Simulation summary

MgAlF$_{6}$ [Fm$\bar{3}$m] was studied in r2SCAN meta-GGA, where its isochoric molar heat capacity at 50 K equals 30.4 J/(mol K), its isochoric molar heat capacity at 100 K equals 78.4 J/(mol K), its isochoric molar heat capacity at 200 K equals 136.8 J/(mol K), its isochoric molar heat capacity at 298 K equals 164.0 J/(mol K), its isochoric molar heat capacity at 600 K equals 188.8 J/(mol K) and its isochoric molar heat capacity at 1000 K equals 195.2 J/(mol K).
Mg$_{2}$MnIn$_{3}$S$_{8}$ [C2/m] was studied in r2SCAN meta-GGA, where its isochoric molar heat capacity at 50 K equals 74 J/(mol K), its isochoric molar heat capacity at 100 K equals 181 J/(mol K), its isochoric molar heat capacity at 200 K equals 284 J/(mol K), its isochoric molar heat capacity at 298 K equals 316 J/(mol K), its isochoric molar heat capacity at 600 K equals 340 J/(mol K) and its isochoric molar heat capacity at 1000 K equals 346 J/(mol K).
Within r2SCAN meta-GGA, Nb2FeNiSn2 [I-42d] is found to have an isochoric molar heat capacity at 50 K of 28.8 J/(mol K), an isochoric molar heat capacity at 100 K of 82.8 J/(mol K), an isochoric molar heat capacity at 200 K of 126.0 J/(mol K), an isochoric molar heat capacity at 298 K of 138.6 J/(mol K), an isochoric molar heat capacity at 600 K of 147.0 J/(mol K) and an isochoric molar heat capacity at 1000 K of 148.8 J/(mol K).
Hf$_{3}$Cu$_{4}$Ge$_{2}$ [P$\bar{6}$2m] was studied in r2SCAN meta-GGA, where its isochoric molar heat capacity at 50 K equals 64.8 J/(mol K), its isochoric molar heat capacity at 100 K equals 146.7 J/(mol K), its isochoric molar heat capacity at 200 K equals 198.9 J/(mol K), its isochoric molar heat capacity at 298 K equals 212.4 J/(mol K), its isochoric molar heat capacity at 600 K equals 221.4 J/(mol K) and its isochoric molar heat capacity at 1000 K equals 223.2 J/(mol K).
Na$_{2}$UTeO$_{7}$ [Ama2] was studied in r2SCAN meta-GGA, where its isochoric molar heat capacity at 50 K equals 42 J/(mol K), its isochoric molar heat capacity at 100 K equals 102 J/(mol K), its isochoric molar heat capacity at 200 K equals 177 J/(mol K), its isochoric molar heat capacity at 298 K equals 214 J/(mol K), its isochoric molar heat capacity at 600 K equals 255 J/(mol K) and its isochoric molar heat capacity at 1000 K equals 267 J/(mol K).
Within r2SCAN+U, MnOF [C2/m] is found to have an isochoric molar heat capacity at 50 K of 6.6 J/(mol K), an isochoric molar heat capacity at 100 K of 23.4 J/(mol K), an isochoric molar heat capacity at 200 K of 47.1 J/(mol K), an isochoric molar heat capacity at 298 K of 58.5 J/(mol K), an isochoric molar heat capacity at 600 K of 69.9 J/(mol K) and an isochoric molar heat capacity at 1000 K of 72.9 J/(mol K).
Ba2NBr [R-3m] was studied in r2SCAN+rVV10, where its isochoric molar heat capacity at 50 K equals 49.2 J/(mol K), its isochoric molar heat capacity at 100 K equals 76.4 J/(mol K), its isochoric molar heat capacity at 200 K equals 91.6 J/(mol K), its isochoric molar heat capacity at 298 K equals 95.6 J/(mol K), its isochoric molar heat capacity at 600 K equals 98.8 J/(mol K) and its isochoric molar heat capacity at 1000 K equals 99.2 J/(mol K).
Within r2SCAN meta-GGA, CuScOTe [P4/nmm] is found to have an isochoric molar heat capacity at 50 K of 30.0 J/(mol K), an isochoric molar heat capacity at 100 K of 56.4 J/(mol K), an isochoric molar heat capacity at 200 K of 80.0 J/(mol K), an isochoric molar heat capacity at 298 K of 89.2 J/(mol K), an isochoric molar heat capacity at 600 K of 96.8 J/(mol K) and an isochoric molar heat capacity at 1000 K of 98.8 J/(mol K).